When the Ge/Si(111) interface is calculated with HSE06, the valence band lineup (Ge measured from Si) is 0.94 eV and the conduction band lineup (Ge measured from Si) is 0.35 eV.